According to r2SCAN, MgCu8Ga3 (#156) has an energy above the ground-state hull of 118 meV per atom, a cohesive energy per atom of 3.47 eV per atom, a DOS at EF of 0.26 per eV per atom, a γ_bare of 7.2 mJ/(mol K²) and a mass density of 7.78 g cm⁻³.
According to r2SCAN, Ba12Zn6Al (#204) has an energy above the ground-state hull of 57 meV per atom, a cohesive energy per atom of 2.05 eV per atom, a DOS at EF of 0.51 per eV per atom, a γ_bare of 22.6 mJ/(mol K²) and a mass density of 4.26 g cm⁻³.
At the r2SCAN level, MgVZn6 (P4/mmm) shows an energy above the ground-state hull of 68 meV per atom, a cohesive energy per atom of 1.95 eV per atom, a DOS at EF of 0.29 per eV per atom, a γ_bare of 5.52 mJ/(mol K²) and a mass density of 6.54 g cm⁻³.
According to r2SCAN, V2CoRh (#123) has an energy above the ground-state hull of 79 meV per atom, a cohesive energy per atom of 5.10 eV per atom, a DOS at EF of 1.02 per eV per atom, a γ_bare of 9.64 mJ/(mol K²) and a mass density of 8.66 g cm⁻³.
According to r2SCAN, BaPt2B (#46) has an energy above the ground-state hull of 0.0 meV per atom, a cohesive energy per atom of 5.64 eV per atom, a DOS at EF of 0.45 per eV per atom, a γ_bare of 4.28 mJ/(mol K²), a mass density of 10.64 g cm⁻³ and a formation energy with SOC of -0.718 eV per atom.
According to r2SCAN, Rh4Pt5Cu (#123) has an energy above the ground-state hull of 22 meV per atom, a cohesive energy per atom of 5.46 eV per atom, a DOS at EF of 1.17 per eV per atom, a γ_bare of 27.6 mJ/(mol K²), a mass density of 16.77 g cm⁻³ and a formation energy with SOC of -0.054 eV per atom.
At the r2SCAN level, TaIrB (#51) shows an energy above the ground-state hull of 95 meV per atom, a cohesive energy per atom of 7.77 eV per atom, a DOS at EF of 0.33 per eV per atom, a γ_bare of 2.34 mJ/(mol K²), a mass density of 17.12 g cm⁻³ and a formation energy with SOC of -0.684 eV per atom.
At the r2SCAN level, ScPd5 (#65) shows an energy above the ground-state hull of 0.0 meV per atom, a cohesive energy per atom of 4.70 eV per atom, a DOS at EF of 0.65 per eV per atom, a γ_bare of 9.24 mJ/(mol K²) and a mass density of 10.35 g cm⁻³.
At the r2SCAN level, CoNi3Ge2 (#2) shows an energy above the ground-state hull of 81 meV per atom, a cohesive energy per atom of 4.55 eV per atom, a DOS at EF of 0.37 per eV per atom, a γ_bare of 5.28 mJ/(mol K²) and a mass density of 8.79 g cm⁻³.
At the r2SCAN level, LaRuSn3 (#107) shows an energy above the ground-state hull of 42 meV per atom, a cohesive energy per atom of 4.52 eV per atom, a DOS at EF of 0.40 per eV per atom, a γ_bare of 4.70 mJ/(mol K²), a mass density of 7.87 g cm⁻³ and a formation energy with SOC of -0.521 eV per atom.
At the r2SCAN level, Y2NiAu (#38) shows an energy above the ground-state hull of 26 meV per atom, a cohesive energy per atom of 4.72 eV per atom, a DOS at EF of 0.59 per eV per atom, a γ_bare of 5.60 mJ/(mol K²), a mass density of 8.15 g cm⁻³ and a formation energy with SOC of -0.665 eV per atom.
According to r2SCAN, Cs2InF6 (#186) has an energy above the ground-state hull of 93 meV per atom, a cohesive energy per atom of 3.57 eV per atom, a DOS at EF of 1.12 per eV per atom, a γ_bare of 23.67 mJ/(mol K²) and a mass density of 4.53 g cm⁻³.
According to r2SCAN, Y4Pd12Al (#229) has an energy above the ground-state hull of 0.0 meV per atom, a cohesive energy per atom of 5.01 eV per atom, a DOS at EF of 0.12 per eV per atom, a γ_bare of 4.9 mJ/(mol K²) and a mass density of 9.36 g cm⁻³.
At the r2SCAN level, AgSn5 (#65) shows an energy above the ground-state hull of 239 meV per atom, a cohesive energy per atom of 2.96 eV per atom, a DOS at EF of 0.50 per eV per atom, a γ_bare of 7.08 mJ/(mol K²), a mass density of 7.50 g cm⁻³ and a formation energy with SOC of 0.245 eV per atom.
At the r2SCAN level, YbRuGe (#129) shows an energy above the ground-state hull of 0.0 meV per atom, a cohesive energy per atom of 4.73 eV per atom, a DOS at EF of 1.19 per eV per atom, a γ_bare of 8.40 mJ/(mol K²), a mass density of 9.70 g cm⁻³ and a formation energy with SOC of -0.682 eV per atom.
At the r2SCAN level, MoFe (R-3m) shows an energy above the ground-state hull of 144 meV per atom, a cohesive energy per atom of 5.00 eV per atom, a DOS at EF of 0.93 per eV per atom, a γ_bare of 4.40 mJ/(mol K²) and a mass density of 9.35 g cm⁻³. Experiment gives MoFe (P42/mnm) a density of 9 g/cm³.
At the r2SCAN level, Sc3Ta2C4 (#12) shows an energy above the ground-state hull of 74 meV per atom, a cohesive energy per atom of 7.19 eV per atom, a DOS at EF of 0.32 per eV per atom, a γ_bare of 6.75 mJ/(mol K²), a mass density of 7.47 g cm⁻³ and a formation energy with SOC of -0.696 eV per atom.
According to r2SCAN, Sc3Fe4P4 (#71) has an energy above the ground-state hull of 73 meV per atom, a cohesive energy per atom of 4.97 eV per atom, a DOS at EF of 0.57 per eV per atom, a γ_bare of 14.9 mJ/(mol K²) and a mass density of 5.21 g cm⁻³.
According to r2SCAN, MnFe4 (#69) has an energy above the ground-state hull of 86 meV per atom, a cohesive energy per atom of 4.29 eV per atom, a DOS at EF of 0.78 per eV per atom, a γ_bare of 9.15 mJ/(mol K²) and a mass density of 7.64 g cm⁻³.
At the r2SCAN level, TiRhPdGe (I-4m2) shows an energy above the ground-state hull of 78 meV per atom, a cohesive energy per atom of 5.20 eV per atom, a DOS at EF of 0.66 per eV per atom, a γ_bare of 6.24 mJ/(mol K²) and a mass density of 9.47 g cm⁻³.
At the r2SCAN level, MgRh4Zn2Ge (#123) shows an energy above the ground-state hull of 1 meV per atom, a cohesive energy per atom of 4.37 eV per atom, a DOS at EF of 0.28 per eV per atom, a γ_bare of 5.28 mJ/(mol K²) and a mass density of 9.75 g cm⁻³.
According to r²SCAN+rVV10, Sr5YSe6 (#12) has an energy above the ground-state hull of 24 meV per atom, a cohesive energy per atom of 4.83 eV per atom, a DOS at EF of 0.22 per eV per atom, a γ_bare of 6.1 mJ/(mol K²) and a mass density of 4.80 g cm⁻³.
At the r2SCAN level, ScNi2B2 (#15) shows an energy above the ground-state hull of 50 meV per atom, a cohesive energy per atom of 5.72 eV per atom, a DOS at EF of 0.53 per eV per atom, a γ_bare of 6.30 mJ/(mol K²) and a mass density of 5.56 g cm⁻³.
According to r2SCAN, La2NiPdAs2 (P-6m2) has an energy above the ground-state hull of 48 meV per atom, a cohesive energy per atom of 4.99 eV per atom, a DOS at EF of 0.22 per eV per atom, a γ_bare of 3.06 mJ/(mol K²) and a mass density of 7.60 g cm⁻³.